Computed values

r2SCAN+rVV10 gives NpCl₄F (I4/m, No. 87) a d_NN(Np–F) of 2.24 Å and a d_NN(Np–Cl) of 2.46 Å.